DFT results

formula	symmetry	theory	result
InGaO3	C2/m	MACE-MPA-0 (machine-learned potential)	unit cell volume (Z = 4) 239.8 Å³
sodium indium gallium sulfide (Na$_{2}$InGaS$_{4}$)	I$\bar{4}$2m	r2SCAN meta-GGA	unit cell volume 396.7 Å³; number of formula units Z 2
tin oxide (SnO$_{2}$)	Pbcn	r2SCAN+rVV10	unit cell volume (36 atoms) 429.1 Å³
Ba3SiO5	P-43m	MACE-MPA-0 (machine-learned potential)	unit cell volume (9 atoms) 172.1 Å³; volume per atom 19.12 Å³
tin iridium sulfide (SnIrS$_{4}$)	P2$_{1}$/m	r2SCAN+rVV10	unit cell volume 931.2 Å³; number of formula units Z 8
sodium silver oxide (NaAgO$_{2}$)	C2/c	DFT-LDA	unit cell volume 222.6 Å³; number of formula units Z 4
Mn-Co-Ni-Al compound Mn$_{3}$CoNi$_{4}$Al$_{8}$	I4/mmm	MACE-MPA-0 (machine-learned potential)	unit cell volume (Z = 2) 393.2 Å³
TaNb$_{2}$CN$_{2}$	Imm2	PET-MAD-S 1.6 (machine-learned potential)	unit cell volume (Z = 2) 132.3 Å³; volume per atom 11.03 Å³
SeS	P4/mmm	DFT (PBEsol)	unit cell volume (Z = 1) 38.26 Å³
AuSbTe	C2/c	r2SCAN+rVV10	unit cell volume 652.6 Å³; number of atoms in the cell 24; volume per atom 27.19 Å³
B$_{2}$PN	Amm2	DFT-LDA	unit cell volume (Z = 2) 94.09 Å³
MoTcCH	P3m1	r2SCAN meta-GGA	unit cell volume (Z = 1) 37.52 Å³; volume per atom 9.380 Å³
zirconium bromide (ZrBr$_{4}$)	P2/c	r2SCAN+D3(BJ)	unit cell volume (Z = 2) 325.0 Å³
niobium cobalt silicide (NbCo$_{2}$Si)	Fm$\bar{3}$m	DFT-LDA	unit cell volume (16 atoms) 190.8 Å³
L12 Ag$_{3}$Mg	Pm$\bar{3}$m	PET-OMAD-S (machine-learned potential)	unit cell volume (Z = 1) 67.72 Å³; volume per atom 16.93 Å³
TiMo3N4	P2/m	DFT (PBE)	unit cell volume 79.82 Å³; number of formula units Z 1
calcium manganese silicide (CaMnSi)	P4/nmm	r2SCAN meta-GGA	unit cell volume 124.4 Å³; number of atoms in the cell 6
TiSiO$_{4}$	Cmmm	DFT (PBEsol)	unit cell volume (Z = 2) 109.3 Å³; volume per atom 9.110 Å³
rubidium cobalt aluminum fluoride (RbCoAlF$_{6}$)	Imma	PBE+U	unit cell volume (Z = 4) 531.0 Å³
SrScF5	Immm	DFT (PBEsol)	unit cell volume (14 atoms) 242.2 Å³; volume per atom 17.30 Å³
perovskite Ti$_{3}$AlC	-	DFT (PBE)	unit cell volume 73.00 Å³; number of formula units Z 1; volume per atom 14.60 Å³
Y2Mg3Zn3	R3m	r2SCAN meta-GGA	unit cell volume (hexagonal axes, 24 atoms) 495.4 Å³
RbKScSbTe4	P2/m	DFT-LDA	unit cell volume (8 atoms) 263.9 Å³
Ga$_{5}$AlN$_{5}$P	P3m1	DFT (PBE)	unit cell volume (Z = 1) 154.8 Å³
SrZrO$_{2}$Te	P4mm	rSCAN	unit cell volume 107.4 Å³; number of formula units Z 1; volume per atom 21.47 Å³
vanadium iron antimonide (VFeSb)	F$\bar{4}$3m	WC	unit cell volume 190.5 Å³; number of atoms in the cell 12; volume per atom 15.88 Å³
CuAl$_{2}$S$_{3}$I	Cm	r2SCAN meta-GGA	unit cell volume 312.9 Å³; number of formula units Z 2
Nb$_{3}$Te$_{2}$Se$_{4}$	P1	rVV10	unit cell volume (Z = 1) 223.2 Å³; volume per atom 24.80 Å³
Ir-Pt compound Ir$_{5}$Pt	Cmmm	r2SCAN+rVV10	unit cell volume (Z = 2) 171.0 Å³; volume per atom 14.25 Å³
cerium zirconium oxide (Ce$_{2}$ZrO$_{6}$)	P$\bar{3}$m1	r2SCAN meta-GGA	unit cell volume 113.2 Å³; number of atoms in the cell 9; volume per atom 12.58 Å³
TiV$_{3}$C$_{2}$P$_{2}$	P3m1	HSE03+SOC	unit cell volume 88.89 Å³; number of formula units Z 1; volume per atom 11.11 Å³
Ga$_{2}$NP	R3m	HSE06 hybrid DFT	unit cell volume (hexagonal axes) 374.7 Å³; number of formula units Z 6; volume per atom 15.61 Å³